According to r2SCAN+D3(BJ), NaSnN in P63mc has a unit cell volume (6 atoms) of 102.3 Å³.